DFT results

* Ge2TeS2 (Cc), at 600 K: r2SCAN+rVV10 size of cubic forces relative to harmonic forces in per cent for classical thermal motion 25, 100 × τ_4ph⁻¹/τ_total⁻¹ for heat-carrying modes 34, tunnelling contribution as a percentage of thermal conductivity 38
* α-Al2O3 (R-3c), C on Al's site next to Hf on Al's site: HSE06 (remark: C_Al–Hf_Al(-3) has rearranged away from the named sites; the host may rearrange around C_Al–Hf_Al(-3)) μ_spin(q = -3) 1 Bohr magnetons
* pyrite-type SiN2: r2SCAN elastic tensor component C11 774 GPa, elastic tensor component C12 140 GPa, elastic tensor component C44 408 GPa
* Ga4MgY (P-6m2, No. 187): r2SCAN Vzz at the Y nucleus -2.32 ×10²¹ V/m², (Vxx − Vyy)/Vzz at the Y site 0.00, Vzz at the Mg nucleus -0.57 ×10²¹ V/m², (Vxx − Vyy)/Vzz at the Mg site 0.00, absolute value of eQV_zz/h at the magnesium nucleus 2.73 MHz, highest nuclear quadrupole resonance frequency of magnesium 0.818 MHz
* InBiS3 (Pnma, No. 62), positive charge carriers (holes): r2SCAN + spin-orbit coupling Seebeck coefficient (1e+18 cm⁻³ doping, 600 K) 770 μV K⁻¹, Seebeck coefficient (1e+19 cm⁻³ doping, 600 K) 572 μV K⁻¹, Seebeck coefficient (1e+20 cm⁻³ doping, 600 K) 375 μV K⁻¹, Seebeck coefficient (1e+21 cm⁻³ doping, 600 K) 188 μV K⁻¹
* W7Ge (I4/mmm): SOGGA11 (remark: doubtful: it includes the strain energy of another functional's geometry) formation energy per atom 0.15 eV/atom
* IrNi (P4/nmm, No. 129): r2SCAN mean local plus induced spin moment per Ni atom 0.87 Bohr magnetons
* ordered Ge0.5Si0.5 (P-3m1, No. 164), absolute temperature 300 K: r2SCAN Λ_median of heat-carrying phonons 240 nm, v_median of heat-carrying phonons 3.4 km s⁻¹, median lifetime of heat-carrying phonons 80 ps
* SnMgLu6O12 (R-3, No. 148): HSE06 calculated E_gap 3.78 eV
* Cu2Zr3 (P4/mmm, No. 123): r2SCAN real permittivity ε′ at 633 nm -4.9, imaginary part of the dielectric function at 633 nm 18
* ilmenite-type lithium metaarsenate, absolute temperature 600 K: r2SCAN lattice contribution to the thermal conductivity parallel to a 12 W/(m K), lattice thermal conductivity along the b axis 12 W/(m K), lattice thermal conductivity along [001] 3.4 W/(m K)
* ordered CaCu2Te1.5Se0.5 (Cm, No. 8), pressure: 1.5 GPa: r2SCAN average volume per atom 22.2 Å³/atom